Ca3Mo2O7 [Cc], at 300 K by r²SCAN+U => lattice heat conductivity 5.0 W m⁻¹ K⁻¹, lattice contribution to thermal conductivity in the isotopically pure limit 5.0 W m⁻¹ K⁻¹, lattice thermal conductivity κ_L for 100 nm grains 3.5 W m⁻¹ K⁻¹, lattice component of thermal diffusivity 1.9 mm²/s, isochoric heat capacity per unit volume 2.60 MJ/(m³ K), heat-capacity-weighted anharmonic phonon linewidth as a percentage of frequency 1.9
FexPb1−xPt3 (x = 0.5) [Pm-3m, no. 221], disordered solid solution by r2SCAN meta-GGA => average first-neighbour Fe–Pt interatomic distance 2.77 Å, average first-neighbour Pb–Pt interatomic distance 2.88 Å
TmLiCs2Br6 [Fm-3m, no. 225] by r²SCAN+rVV10 (remark: 4f levels left out) => convex hull distance ΔE_hull 0.0 meV/atom, mass density 4.73 g/cm3
ZnAu2Sr [R-3m, no. 166] by HSE06 hybrid DFT => atomic volume 24.0 Å^3/atom
Zn2RuZr [Pmmn, no. 59] by r2SCAN meta-GGA (remark: elastically unstable) => stiffness coefficient c11 244 GPa, stiffness coefficient c12 126 GPa, stiffness coefficient c13 100 GPa, stiffness coefficient c22 198 GPa, stiffness coefficient c23 117 GPa, stiffness coefficient c33 189 GPa
CuY2Si [Amm2, no. 38] by r2SCAN meta-GGA => absorptive part of the interband relative permittivity at 0.5 eV 43, absorptive part of the interband relative permittivity at 0.75 eV 32, absorptive part of the interband relative permittivity at 1 eV 27, absorptive part of the interband relative permittivity at 1.25 eV 21, absorptive part of the interband relative permittivity at 1.5 eV 17, absorptive part of the interband relative permittivity at 2 eV 15
TaK5O5 [C2/c, no. 15] by r2SCAN meta-GGA => electric field gradient V_zz at Ta -23.7 ×10²¹ V/m², asymmetry parameter of the electric field gradient at Ta 0.09, magnitude of the Ta quadrupole coupling constant 1816 MHz, max. NQR freq. (Ta) 389 MHz
CdBr2, Tl substituting for Cd in a sheet, 1 in 12 by r²SCAN+rVV10 => substitutional energy 1.57 eV
Bi2La5O12 [C2/m, no. 12] by r2SCAN meta-GGA => N_5d(E_F) of La in states/(eV·La atom) 0.021, N_4f(E_F) of La in states/(eV·La atom) 0.013, N_6s(E_F) of Bi in states/(eV·Bi atom) 0.31, N_6p(E_F) of Bi in states/(eV·Bi atom) 0.003, N_2p(E_F) of O in states/(eV·O atom) 0.11
trigonal Y2O2S, Cr substitutional on Y (Cr_Y), optimal growth conditions for forming the defect by r²SCAN with HSE06 band edges => defect formation energy at the valence band maximum (q = +3) 1.28 eV, defect formation energy at the valence band maximum (q = +1) 0.61 eV, defect formation energy at the valence band maximum (q = 0) 2.10 eV, defect formation energy at the valence band maximum (q = -1) 4.07 eV, defect formation energy at the valence band maximum (q = -2) 8.06 eV
chalcopyrite-type CuPN2 by r2SCAN meta-GGA => hole eff. mass (ab plane) 3.1 m0, m_h* (∥ c) 6.0 m0
AsP3 [Cm, no. 8], evaluated at temperature T = 600 K by r²SCAN+rVV10 => 100 × F_cubic/F_harmonic at classical thermal displacements 21, 100 × τ_4ph⁻¹/τ_total⁻¹ for heat-carrying modes 19, coherences' conductivity κ_C as a percentage of total lattice thermal conductivity 1
Au2Ca2AsSb [P3m1, no. 156], +1% equibiaxial strain in (0001) by GGA-PBEsol => D(E) averaged from about 0.2 eV below to about 0.2 eV above E_F 0.064 states/eV per atom, energy relative to the unstrained structure 2.259 meV/atom, average in-plane stress (σ_xx + σ_yy)/2 (tensile > 0) 1.558 GPa
Cu7Ge [Fm-3m], (110) surface, ending in 4 Cu over Cu3Ge and, on the other side, ending in Cu3Ge over 4 Cu by r2SCAN meta-GGA => surface energy γ̄ (mean of top and bottom surfaces) 1.56 J m⁻², azimuthally averaged mean surface stress (tensile > 0) 1.7 N/m
AlMnNb6 [Pm-3, no. 200] by r2SCAN meta-GGA => modulus of rigidity (G) 88.7 GPa, Young's modulus 225 GPa, Poisson ratio 0.27, mass density 7.69 g/cm3, inverse volume compressibility 160 GPa, universal anisotropic index 0.15
InAlTe3 [Cc, no. 9], substitutional Dy impurity at the In site, in the growth that favours it most by r²SCAN+rVV10 with HSE06 band edges => defect formation energy at the valence band maximum (q = 0) 1.36 eV, defect formation energy at the valence band maximum (q = -1) 2.97 eV, defect formation energy at the valence band maximum (q = -2) 4.09 eV, defect formation energy at the valence band maximum (q = -3) 5.92 eV, defect formation energy at the valence band maximum (q = -4) 7.90 eV